Calculated properties

crystal & symmetry & system & theory & remark & result \\
\hline
wurtz-stannite AgCd2GaS4 & - & substitutional Bi impurity at the S site (BiS) (site 3 of 3), 1 out of 16 & N12 & doubtful: differences from other cells or methods may come from unequal k-meshes, smearings or other settings & largest local spin magnetic moment μ_spin 0.273 Bohr magnetons \\
BaY4Te6 & Cmcm & - & r2SCAN+rVV10 & - & tellurium 5p band centre (filled states only, Fermi level at zero) -3.71 eV \\
Al4ErNi & No. 63 & - & r2SCAN meta-GGA & - & ratio of absorption cross-section to particle volume for a small sphere suspended in water at wavelengths of 400 to 700 nm 12 μm²/μm³; ratio of absorption cross-section to particle volume for a small sphere suspended in water at wavelengths of 700 to 1350 nm 4.6 μm²/μm³ \\
Mn3SiBi2 & Amm2 & - & r2SCAN+rVV10 & - & E_f -0.10 eV per atom \\
Rh2SnTi & No. 71 & - & r2SCAN meta-GGA & - & length of lattice vector a 4.119 angstrom; unit-cell parameter b 4.120 angstrom; lattice parameter c 7.313 angstrom; mass density 9.964 g/cm^3; mean NN distance 2.754 angstrom; average distance from Sn to its 12 nearest neighbors 2.807 angstrom \\
α-BeH2 & Ibam & - & optB88-vdW & - & bulk modulus K 26 GPa \\
Mn2Fe3Al & Cmmm & - & r2SCAN meta-GGA & - & theoretical E_g 0.00 eV \\
33R-SiC & R3m & at 300 K & r2SCAN meta-GGA & - & a-axis lattice thermal conductivity of a single 100 nm grain 96 W m-1 K-1; b-axis lattice thermal conductivity of a single 100 nm grain 96 W m-1 K-1; c-axis lattice thermal conductivity of a single 100 nm grain 66 W m-1 K-1 \\
CaFe4Ge6 & I-42m & - & r2SCAN meta-GGA & - & Ca 3d partial density of states at the Fermi level per eV per Ca atom 0.11; Fe 3d partial density of states at the Fermi level per eV per Fe atom 0.79; Ge 4s partial density of states at the Fermi level per eV per Ge atom 0.017; Ge 4p partial density of states at the Fermi level per eV per Ge atom 0.14 \\
Ag2SSnTe2 & No. 156 & - & DFT (PBEsol) & - & lowest optical-branch frequency at the BZ center (negative for an imaginary mode) 32.47 cm⁻¹ \\
Pt2YZr & No. 11 & - & r2SCAN meta-GGA & - & elastic tensor component C46 -2.8 GPa \\
Ga3NiSc & No. 62 & - & r2SCAN meta-GGA & - & DOS(E_F) 0.39 per eV per atom \\
Cs2F12NpZn3 & No. 166 & - & r2SCAN+U & - & energy above the convex hull 29 meV/atom; mass density 4.92 g/cm^3 \\
CoO6PdPt2 & No. 65 & - & r2SCAN+U & - & d_NN(Pd–O) 1.97 angstrom; d_NN(Pt–O) 2.01 angstrom; d_NN(Co–O) 2.16 angstrom \\
OSb3Zr5 & No. 62 & - & r2SCAN meta-GGA & - & bulk modulus K 111 GPa \\
AlCr3VTe8 & R3m & - & r2SCAN+SOC & - & μ_orb of V (spins ∥ c) -0.033 Bohr magnetons; m_L(V) with spins along the a direction -0.038 Bohr magnetons \\
Bi2K2Pd & No. 63 & - & r2SCAN+rVV10 & - & energy separation between the two highest valence bands 0.00 eV \\
VCr2C2 & Cmcm & (011) surface & r2SCAN meta-GGA & - & E_surf 2.22 J/m2 \\
BiIn8Sn2 & No. 12 & - & r2SCAN meta-GGA & - & unscreened Drude plasma energy 6.19 eV; smallest principal Drude plasma energy ħω_p 5.26 eV; lowest plasmon excitation energy 11.28 eV; plasmonic FOM (−Re ε/Im ε) at 633 nm 1.6; fraction of incident sunlight absorbed by an opaque specimen 15 %; visible light transmission (VLT) through a 10 nm film 14 % \\
Sc3TiTa3N8 & R-3m & - & r2SCAN meta-GGA & - & average Bader volume of Sc 8.7 Å^3; average Bader volume of Ti 7.2 Å^3; average Bader volume of Ta 10.5 Å^3; average Bader volume of N 12.8 Å^3 \\
AgAlGeSe4 & I-4 & - & WC & - & E_f -0.44 eV per atom \\
CaMgSe4Zn2 & No. 1 & - & DFT (PBEsol) & - & harmonic mean of the directional hole effective masses 0.387 m₀; energy per atom referenced to the Amm2 atomic arrangement -10.79 meV/atom \\
HLiMnO7P2 & No. 2 & - & r2SCAN+U & - & Mn 3d PDOS per atom integrated over occupied states 5.2; manganese 3d band centre (filled states only, valence band top at zero) -2.00 eV; H 1s PDOS per atom integrated over occupied states 0.4; hydrogen 1s band centre (filled states only, valence band top at zero) -9.08 eV; P 3p PDOS per atom integrated over occupied states 1.1; phosphorus 3p band centre (filled states only, valence band top at zero) -6.77 eV \\
F6MgRbTi & No. 74 & - & r2SCAN+U & - & titanium site moment 0.72 Bohr magnetons \\
Fe3NiSi & No. 198 & - & r2SCAN meta-GGA & - & iron electric field gradient (V_zz) 3.19 ×10²¹ V/m²; asymmetry parameter η of the Fe EFG tensor 0.38; nickel electric field gradient (V_zz) -2.11 ×10²¹ V/m²; asymmetry parameter η of the Ni EFG tensor 0.00; Ni NQCC (absolute value) 8.26 MHz; highest Ni NQR frequency 4.13 MHz \\
HfIr6Ti & No. 123 & - & r2SCAN meta-GGA & - & Hf 5d PDOS per atom integrated over occupied states 3.1; hafnium 5d band centre (filled states only, Fermi level at zero) -3.34 eV; Ti 3d PDOS per atom integrated over occupied states 2.8; titanium 3d band centre (filled states only, Fermi level at zero) -2.56 eV; Ir 5d PDOS per atom integrated over occupied states 7.9; iridium 5d band centre (filled states only, Fermi level at zero) -3.18 eV \\
IrLa2Rh & No. 225 & - & vdW-DF-cx & - & DOS near E_F (about ±0.2 eV) 0.544 states/eV per atom \\
CuPtTe4 & No. 10 & - & r2SCAN+rVV10 & - & ε_2^inter(0.5 eV) 89; ε_2^inter(0.75 eV) 63; ε_2^inter(1 eV) 46; ε_2^inter(1.25 eV) 50; ε_2^inter(1.5 eV) 38; ε_2^inter(2 eV) 22 \\
In4Sb3As & P-43m & - & GW (G₀W₀@HSE06) & - & theoretical E_g 0.25 eV \\
Ga3Ir2Sc3 & No. 189 & - & r2SCAN meta-GGA & - & DOS(E_F) 0.47 per eV per atom \\
F5HHfK2 & No. 38 & - & rSCAN & - & strong optical absorption onset E_onset at 10 μm⁻¹ 5.787 eV; optical reflectivity at a wavelength of 589 nm 5.448 %; optical constant n at 589 nm 1.609; 589 nm extinction coefficient 0.000; optical constant n at 193 nm 1.539; 193 nm extinction coefficient 0.806 \\
Ta4Cr2C3As3 & C2/c & - & r2SCAN meta-GGA & - & bandgap calculated with spin–orbit coupling (SOC) 0.00 eV \\